First-principles data

| compound | space group | functional | result |
|---|---|---|---|
| LiGeNbO5 | Pnma | r2SCAN | unit cell volume 392.0 Å³; number of atoms in the cell 32 |
| Na2CN2 | C2/m | r2SCAN | unit cell volume (10 atoms) 126.8 Å³ |
| LuSiS | P4/nmm | SG4 | volume of the conventional unit cell 109.1 Å³; number of atoms in the cell 6 |
| YPt | P6_3/mmc | r2SCAN | unit cell volume (Z = 2) 93.92 Å³ |
| La4AsSe3 | R-3m | PET-OMat-S (machine-learned potential) | cell volume (hexagonal axes, 24 atoms) 690.1 Å³ |
| Ni4SiGe3 | Pm | r2SCAN | volume of the conventional unit cell 103.5 Å³; number of formula units Z 1 |
| delafossite CuInO2 | R-3m | r2SCAN+rVV10 | volume of the unit cell (hexagonal axes) 162.6 Å³; number of formula units Z 3 |
| La3Mg3Ir | Fd-3m | r2SCAN | unit-cell volume (112 atoms) 3376 Å³ |
| Hf3SiO8 | P-43m | r2SCAN0 | conventional cell volume (12 atoms) 123.2 Å³; volume per atom 10.27 Å³ |
| rock salt YAs | Fm-3m | PBEsol | unit cell volume (8 atoms) 190.2 Å³; volume per atom 23.77 Å³ |
| Ba3Ag4Ge4 | Immm | r2SCAN | volume of the conventional unit cell 573.5 Å³; number of atoms in the cell 22 |
| Co2AgNi2Al5 | Amm2 | PET-OMat-S (machine-learned potential) | volume of the conventional unit cell 254.6 Å³; number of atoms in the cell 20 |
| GdPtSi | I4_1md | PBEsol | unit cell volume (Z = 4) 239.3 Å³ |
| Sr2ScO3F | P4/nmm | WC | unit cell volume 208.1 Å³; number of formula units Z 2 |
| In3AlP3As | Amm2 | MS0 | unit-cell volume 401.9 Å³; number of formula units Z 2; volume per atom 25.12 Å³ |
| rock salt ScN | - | PET-OMat-S+D3(BJ) (machine-learned potential) | cell volume V (Z = 4) 89.77 Å³ |
| Mg2Cu3Si | R-3m | r2SCAN | unit-cell volume (hexagonal axes, 18 atoms) 251.1 Å³; volume per atom 13.95 Å³ |
| La3Mg3Ni2 | C2/m | r2SCAN | unit cell volume (16 atoms) 403.8 Å³ |
| MgCd2Zn2S5 | Imm2 | PBEsol | unit-cell volume 439.2 Å³; number of formula units Z 2; volume per atom 21.96 Å³ |
| Ca2TlPb5 | Pbam | r2SCAN+rVV10 | cell volume 461.4 Å³; number of formula units Z 2 |
| Ga4As3Bi | P-43m | LDA | volume of the conventional unit cell (Z = 1) 193.9 Å³ |
| AuAsTe4 | C2/m | PBEsol | volume of the conventional unit cell 312.8 Å³; number of formula units Z 2; volume per atom 26.06 Å³ |
| Cd2HgS2Te | P3m1 | BEEF-vdW | unit-cell volume (Z = 1) 182.2 Å³ |
| KNbSe3 | R3m | LDA | unit cell volume (hexagonal axes) 382.5 Å³; number of atoms in the cell 15 |
| HfPtS2Te2 | Pm | PBE+D3(BJ) | unit cell volume (Z = 1) 138.4 Å³ |
| GeSiO4 | P-42_1m | SevenNet-0+D3(BJ) (machine-learned potential) | volume of the unit cell 104.2 Å³; number of formula units Z 2; volume per atom 8.686 Å³ |
| Ta2V3Co | P63/mmc | r2SCAN | cell volume 172.1 Å³; number of formula units Z 2 |
| Pb2Sn4Zn2SeS7 | P1 | PET-OMat-S (machine-learned potential) | unit-cell volume 425.4 Å³; number of formula units Z 1; volume per atom 26.59 Å³ |
| Fe2Ir4Au3 | C2/m | PBEsol | unit cell volume (18 atoms) 261.2 Å³ |
| orthorhombic BiTaO4 | - | vdW-DF-cx | unit cell volume 330.5 Å³; number of formula units Z 4 |
| Cs2K2ZnP2 | R-3m | LDA | volume of the unit cell (hexagonal axes, Z = 3) 735.4 Å³; volume per atom 35.02 Å³ |
| NiSi | Fm-3m | r2SCAN | volume of the conventional unit cell 104.2 Å³; number of atoms in the cell 8; volume per atom 13.02 Å³ |